* monoclinic SnGa₄S₇ in Pc: HSE06+D3 unit-cell volume 534.5 Å³, number of atoms in the cell 24
* trigonal WTi₂O₆ in P3̄1m: r²SCAN unit-cell volume (9 atoms) 94.14 Å³
* beta-quartz germanium dioxide: PBE+D3(BJ) unit-cell volume (9 atoms) 149.1 Å³
* monoclinic CdSiPAs in Cc: HSE06 unit-cell volume (Z = 4) 360.9 Å³
* hexagonal AlTi₄C₂O in P6̄m2: GGA-PBEsol unit-cell volume (8 atoms) 93.06 Å³, volume per atom 11.63 Å³
* tetragonal SnZrHf₂O₈ in P4̄2m: AM05 unit-cell volume (Z = 1) 133.1 Å³
* trigonal Ti₂Pb₃Br₄ in P3̄m1: optB86b-vdW unit-cell volume (9 atoms) 231.0 Å³
* orthorhombic BiY₆Se₄ in Cmcm: r2SCAN+rVV10 unit-cell volume (44 atoms) 1123 Å³
* cubic ordered Sr₀.₅Ca₀.₅Hf₀.₅Ti₀.₅O₃ in F4̄3m: MACE-MPA-0 (machine-learned potential) unit-cell volume 518.9 Å³, number of atoms in the cell 40
* WNi2Zn3 in P4/mmm: GGA-PBEsol unit-cell volume (Z = 1) 75.00 Å³
* Cs2LuInF6 in Fm-3m: r²SCAN unit-cell volume 860.0 Å³, number of atoms in the cell 40, volume per atom 21.50 Å³
* monoclinic NbBiCa₂O₆ in C2/m: WC unit-cell volume 278.4 Å³, number of formula units Z 2, volume per atom 13.92 Å³